{"compound": "A-site-ordered perovskite YCu3Mn4O12", "space_group": "Im-3", "method": "r²SCAN", "cell volume V [Å³]": 378.4, "number of atoms in the cell": 40}
{"compound": "CsTlPo4", "space_group": "P4/mmm", "method": "GGA-PBE", "unit cell volume [Å³]": 271.9, "number of formula units Z": 1}
{"compound": "C40 VSi2", "space_group": "P6222", "method": "r²SCAN+rVV10", "unit-cell volume (Z = 3) [Å³]": 112.1}
{"compound": "LiMnSb", "space_group": "P4/nmm", "method": "r²SCAN", "conventional cell volume [Å³]": 135.2, "number of formula units Z": 2}
{"compound": "Ce4ReBr5", "space_group": "C2/m", "method": "r²SCAN+U", "unit cell volume [Å³]": 694.0, "number of formula units Z": 2}
{"compound": "FeCoPd", "space_group": "I4mm", "method": "GGA-PBEsol", "unit cell volume [Å³]": 73.85, "number of atoms in the cell": 6, "volume per atom [Å³]": 12.31}
{"compound": "Ca5MgTe5S", "space_group": "Cm", "method": "GGA-PBEsol", "volume of the unit cell (Z = 2) [Å³]": 693.9, "volume per atom [Å³]": 28.91}
{"compound": "full-Heusler TiRu2Si", "method": "LAK", "unit cell volume (Z = 4) [Å³]": 218.6}
{"compound": "cubic double perovskite Ba2ZnWO6", "method": "PET-OMAD-S (machine-learned potential)", "unit cell volume [Å³]": 530.9, "number of atoms in the cell": 40}
{"compound": "LaScVAsO8", "space_group": "I-4m2", "method": "r²SCAN", "unit cell volume (Z = 2) [Å³]": 322.6}
{"compound": "Mn2W", "space_group": "C2/m", "method": "r²SCAN", "remark": "doubtful", "cell volume (Z = 4) [Å³]": 160.5}
{"compound": "TiNb3C4", "space_group": "Pmm2", "method": "PET-OMat-S (machine-learned potential)", "cell volume (8 atoms) [Å³]": 99.27, "volume per atom [Å³]": 12.41}
{"compound": "Ga2BAs3", "space_group": "Imm2", "method": "GGA-PBE", "volume of the unit cell [Å³]": 242.6, "number of atoms in the cell": 12}
{"compound": "CSi4", "space_group": "Imm2", "method": "PET-MAD-S 1.6 (machine-learned potential)", "unit cell volume [Å³]": 309.4, "number of formula units Z": 4}
{"compound": "CsMnCu3As2", "space_group": "P-3m1", "method": "r²SCAN+rVV10", "cell volume V (Z = 2) [Å³]": 276.2}
{"compound": "CoSnGe", "space_group": "F-43m", "method": "r²SCAN-L", "unit cell volume [Å³]": 207.9, "number of atoms in the cell": 12}
{"compound": "Sn2BiNbO6", "space_group": "P4/mmm", "method": "MACE-MPA-0 (machine-learned potential)", "volume of the conventional unit cell [Å³]": 154.5, "number of formula units Z": 1}
{"compound": "Er3Co3Bi4", "space_group": "I-43d", "method": "GGA-PBE", "cell volume (40 atoms) [Å³]": 905.2, "volume per atom [Å³]": 22.63}
{"compound": "half-Heusler ScNiBi", "space_group": "F-43m", "method": "r²SCAN+rVV10", "conventional cell volume (Z = 4) [Å³]": 236.8}
{"compound": "MgZn4CdHg4Se4Te6", "space_group": "P1", "method": "PET-MAD-S 1.6+D3(BJ) (machine-learned potential)", "unit cell volume [Å³]": 587.0, "number of atoms in the cell": 20}
{"compound": "SbSeBr", "space_group": "P321", "method": "r²SCAN+D4", "unit cell volume [Å³]": 1337, "number of formula units Z": 14}
{"compound": "Sr2MgB2S6", "space_group": "C2/m", "method": "GGA-PBEsol", "cell volume [Å³]": 450.7, "number of formula units Z": 2}
{"compound": "RuO2", "space_group": "I41/amd", "method": "GGA-PBEsol", "unit cell volume [Å³]": 142.1, "number of atoms in the cell": 12}
{"compound": "BaZn3In", "space_group": "I4mm", "method": "HSEsol", "unit-cell volume [Å³]": 235.1, "number of atoms in the cell": 10, "volume per atom [Å³]": 23.51}